Calculations on AlW4C3 (space group P63/mmc, #194) with MACE-MPA-0 (machine-learned potential) yield a unit cell volume of 187.6 Å³ and a number of formula units Z of 2.